With HSE06 with spin–orbit coupling, we obtain for electron carriers in Cu2CdO4 (space group I4_1/amd) a highest power factor normalised by the relaxation time at 300 K of 18 ×10¹⁰ W/(m K² s), a highest power factor normalised by the relaxation time at 600 K of 46 ×10¹⁰ W/(m K² s) and a highest power factor normalised by the relaxation time at 900 K of 77 ×10¹⁰ W/(m K² s). Calculations on electron carriers in B3 AlP with r²SCAN with spin–orbit coupling yield a (S²σ/τ)_max at T = 900 K subject to abs(S) ≥ 100 μV/K of 44 ×10¹⁰ W/(m K² s). With r²SCAN with spin–orbit coupling, we obtain for hole carriers in KLi3PbO4 (space group P-1) (remark: The holes are so heavy that they may hop rather than move in bands, which the calculation assumes) a highest power factor normalised by the relaxation time at 300 K of 15 ×10¹⁰ W/(m K² s), a highest power factor normalised by the relaxation time at 600 K of 19 ×10¹⁰ W/(m K² s) and a highest power factor normalised by the relaxation time at 900 K of 19 ×10¹⁰ W/(m K² s). Calculations on hole carriers in NaAlSi3O8 (space group P-1) with r²SCAN with spin–orbit coupling (remark: The holes are so heavy that they may hop rather than move in bands, which the calculation assumes) yield a highest power factor normalised by the relaxation time at 300 K of 8.5 ×10¹⁰ W/(m K² s), a highest power factor normalised by the relaxation time at 600 K of 10 ×10¹⁰ W/(m K² s) and a highest power factor normalised by the relaxation time at 900 K of 9.9 ×10¹⁰ W/(m K² s). With HSE06 with spin–orbit coupling, we obtain for electron carriers in Th2N2S (space group P-3m1) a highest power factor normalised by the relaxation time at 300 K of 6.0 ×10¹⁰ W/(m K² s), a highest power factor normalised by the relaxation time at 600 K of 20 ×10¹⁰ W/(m K² s) and a highest power factor normalised by the relaxation time at 900 K of 37 ×10¹⁰ W/(m K² s). With HSE06 with spin–orbit coupling, we obtain for holes in Cd2Ta2O7 (space group Fd-3m) a highest power factor normalised by the relaxation time at 300 K of 38 ×10¹⁰ W/(m K² s), a highest power factor normalised by the relaxation time at 600 K of 46 ×10¹⁰ W/(m K² s) and a highest power factor normalised by the relaxation time at 900 K of 47 ×10¹⁰ W/(m K² s). Calculations on electron carriers in ordered Hf0.5Zr0.5O2 (space group P-4m2) with r²SCAN with spin–orbit coupling yield a highest power factor normalised by the relaxation time at 300 K of 13 ×10¹⁰ W/(m K² s), a highest power factor normalised by the relaxation time at 600 K of 34 ×10¹⁰ W/(m K² s) and a highest power factor normalised by the relaxation time at 900 K of 49 ×10¹⁰ W/(m K² s). Calculations on electron carriers in LiSrAl3N4 (space group P-1) with HSE06 with spin–orbit coupling yield a (S²σ/τ)_max at T = 300 K subject to abs(S) ≥ 100 μV/K of 3.3 ×10¹⁰ W/(m K² s) and a (S²σ/τ)_max at T = 600 K subject to abs(S) ≥ 100 μV/K of 26 ×10¹⁰ W/(m K² s). With HSE06 with spin–orbit coupling, we obtain for electron carriers in Cd(BH4)2 (space group P4_2nm) a highest power factor normalised by the relaxation time at 300 K of 3.3 ×10¹⁰ W/(m K² s), a highest power factor normalised by the relaxation time at 600 K of 11 ×10¹⁰ W/(m K² s) and a highest power factor normalised by the relaxation time at 900 K of 22 ×10¹⁰ W/(m K² s). With r²SCAN with spin–orbit coupling, we obtain for hole carriers in Sr3As4 (space group Fdd2) (remark: The undoped crystal's own electrons and holes change the coefficient by 10 μV/K or more up to 10¹⁸ per cm³ at 600 K and up to 10¹⁹ at 900 K, and the second set's often at heavier doping and lower temperature too. Those values, of which some even have their sign reversed, hang on the gap, and on giving electrons and holes the same relaxation time. r2SCAN usually makes a gap too narrow. HSE06 gives these bands a gap of 1.12 eV) a highest power factor normalised by the relaxation time at 300 K of 11 ×10¹⁰ W/(m K² s), a highest power factor normalised by the relaxation time at 600 K of 18 ×10¹⁰ W/(m K² s) and a highest power factor normalised by the relaxation time at 900 K of 25 ×10¹⁰ W/(m K² s). With HSE06 with spin–orbit coupling, we obtain for hole carriers in half-Heusler HfIrBi (space group F-43m) a highest power factor normalised by the relaxation time at 300 K of 5.1 ×10¹⁰ W/(m K² s), a highest power factor normalised by the relaxation time at 600 K of 20 ×10¹⁰ W/(m K² s) and a highest power factor normalised by the relaxation time at 900 K of 43 ×10¹⁰ W/(m K² s). With r²SCAN with spin–orbit coupling, we obtain for electron carriers in ZnInAlTeSe3 (space group P1) a (S²σ/τ)_max at T = 300 K subject to abs(S) ≥ 100 μV/K of 1.7 ×10¹⁰ W/(m K² s), a (S²σ/τ)_max at T = 600 K subject to abs(S) ≥ 100 μV/K of 10 ×10¹⁰ W/(m K² s) and a (S²σ/τ)_max at T = 900 K subject to abs(S) ≥ 100 μV/K of 31 ×10¹⁰ W/(m K² s). With HSE06 with spin–orbit coupling, we obtain for electrons in C6H6CuN5 (space group Pmmn) a highest power factor normalised by the relaxation time at 300 K of 9.2 ×10¹⁰ W/(m K² s), a highest power factor normalised by the relaxation time at 600 K of 21 ×10¹⁰ W/(m K² s) and a highest power factor normalised by the relaxation time at 900 K of 29 ×10¹⁰ W/(m K² s). With HSE06 with spin–orbit coupling, we obtain for electron carriers in Cu2SiSe2S (space group Cmc2_1) a highest power factor normalised by the relaxation time at 300 K of 13 ×10¹⁰ W/(m K² s), a highest power factor normalised by the relaxation time at 600 K of 33 ×10¹⁰ W/(m K² s) and a highest power factor normalised by the relaxation time at 900 K of 46 ×10¹⁰ W/(m K² s). With r²SCAN with spin–orbit coupling, we obtain for hole carriers in CsCa(N3)3·H2O (space group P-1) (remark: The holes are so heavy that they may hop rather than move in bands, which the calculation assumes) a highest power factor normalised by the relaxation time at 300 K of 5.1 ×10¹⁰ W/(m K² s). With HSE06 with spin–orbit coupling, we obtain for hole carriers in cubic antiperovskite Ca3PN a highest power factor normalised by the relaxation time at 300 K of 6.8 ×10¹⁰ W/(m K² s), a highest power factor normalised by the relaxation time at 600 K of 19 ×10¹⁰ W/(m K² s) and a highest power factor normalised by the relaxation time at 900 K of 34 ×10¹⁰ W/(m K² s). With HSE06 with spin–orbit coupling, we obtain for holes in Na2BeF4 (space group P21/c) (remark: The holes are so heavy that they may hop rather than move in bands, which the calculation assumes) a highest power factor normalised by the relaxation time at 300 K of 3.8 ×10¹⁰ W/(m K² s), a highest power factor normalised by the relaxation time at 600 K of 4.3 ×10¹⁰ W/(m K² s) and a highest power factor normalised by the relaxation time at 900 K of 4.2 ×10¹⁰ W/(m K² s). With HSE06 with spin–orbit coupling, we obtain for hole carriers in ZrSnO3 (space group R-3) a highest power factor normalised by the relaxation time at 300 K of 3.1 ×10¹⁰ W/(m K² s), a highest power factor normalised by the relaxation time at 600 K of 8.3 ×10¹⁰ W/(m K² s) and a highest power factor normalised by the relaxation time at 900 K of 15 ×10¹⁰ W/(m K² s). Calculations on electron carriers in Cs3OCl (space group Pnma) with r²SCAN with spin–orbit coupling yield a highest power factor normalised by the relaxation time at 300 K of 2.8 ×10¹⁰ W/(m K² s), a highest power factor normalised by the relaxation time at 600 K of 9.1 ×10¹⁰ W/(m K² s) and a highest power factor normalised by the relaxation time at 900 K of 18 ×10¹⁰ W/(m K² s). Calculations on hole carriers in rhombohedral Bi with r²SCAN with spin–orbit coupling (remark: The undoped crystal's own electrons and holes change the coefficient by 10 μV/K or more up to 10¹⁹ per cm³ at 300 K, up to 10²⁰ at 600 K and up to 10²⁰ at 900 K, and the second set's often at heavier doping and lower temperature too. Those values, of which some even have their sign reversed, hang on the overlap, and on giving electrons and holes the same relaxation time. r2SCAN can close a real gap. HSE06 gives these bands no gap) yield a highest power factor normalised by the relaxation time at 300 K of 63 ×10¹⁰ W/(m K² s), a highest power factor normalised by the relaxation time at 600 K of 150 ×10¹⁰ W/(m K² s) and a highest power factor normalised by the relaxation time at 900 K of 210 ×10¹⁰ W/(m K² s). Calculations on electron carriers in Tl2TeBr6 (space group P4/mnc) with r²SCAN with spin–orbit coupling yield a highest power factor normalised by the relaxation time at 300 K of 7.7 ×10¹⁰ W/(m K² s), a highest power factor normalised by the relaxation time at 600 K of 18 ×10¹⁰ W/(m K² s) and a highest power factor normalised by the relaxation time at 900 K of 23 ×10¹⁰ W/(m K² s). Calculations on electron carriers in Ag2HgGeSeS3 (space group Cm) with HSE06 with spin–orbit coupling yield a highest power factor normalised by the relaxation time at 300 K of 1.5 ×10¹⁰ W/(m K² s), a highest power factor normalised by the relaxation time at 600 K of 4.0 ×10¹⁰ W/(m K² s) and a highest power factor normalised by the relaxation time at 900 K of 7.3 ×10¹⁰ W/(m K² s). Calculations on electrons in Na8CeSi6O18 (space group R-3m) with HSE06 with spin–orbit coupling (remark: The electrons are so heavy that they may hop rather than move in bands, which the calculation assumes) yield a highest power factor normalised by the relaxation time at 300 K of 0.0020 ×10¹⁰ W/(m K² s), a highest power factor normalised by the relaxation time at 600 K of 0.013 ×10¹⁰ W/(m K² s) and a highest power factor normalised by the relaxation time at 900 K of 0.016 ×10¹⁰ W/(m K² s). With HSE06, we obtain for hole carriers in half-Heusler DyAuPb a highest power factor normalised by the relaxation time at 300 K of 10 ×10¹⁰ W/(m K² s), a highest power factor normalised by the relaxation time at 600 K of 26 ×10¹⁰ W/(m K² s) and a highest power factor normalised by the relaxation time at 900 K of 43 ×10¹⁰ W/(m K² s).